Within r²SCAN, rhombohedral Au2Sr2Ba (space group No. 148) is found to have a magnetization M of 0.00 μB/atom. orthorhombic Sc2Mg2Se5 (space group No. 21) was studied in r²SCAN+rVV10, where its magnetization M equals 0.00 μB/atom. A (110) slab of tetragonal PdPt4Fe5 (space group No. 123) (7.6 Å film) was studied in HSE06 (remark: doubtful: the cells may be in different spin or electronic states, so their differences needn't come from the stated change), where its magnetization M equals 1.88 μB/atom. Within r²SCAN, cubic SiS2 (space group No. 217) is found to have a magnetization M of 0.00 μB/atom. Within r²SCAN, monoclinic Os2Cs2OF10 (space group No. 13) is found to have a magnetization M of 0.00 μB/atom. Within PBE+U, tetragonal VNi2Ba5O10 (space group No. 139) is found to have a magnetization M of 0.17 μB/atom. Within r²SCAN, Y2Ti(AsF6)4F6 (space group C2/m) is found to have a magnetization M of 0.00 μB/atom. triclinic CsMn(HSO4)(SO4)·2H2O (space group No. 1) was studied in r²SCAN+U, where its magnetization M equals 0.26 μB/atom. Within r²SCAN+rVV10, orthorhombic Ce2CsS6 (space group No. 38) is found to have a magnetization M of 0.11 μB/atom. rhombohedral Co8V5Ti3Li3Si8 (space group No. 160) was studied in r²SCAN, where its magnetization M equals 0.00 μB/atom. Within r²SCAN, WMn4Ir (space group F-43m) is found to have a magnetization M of 0.00 μB/atom. Within r²SCAN, tetragonal IrFe6Si (space group No. 123) is found to have a magnetization M of 2.09 μB/atom.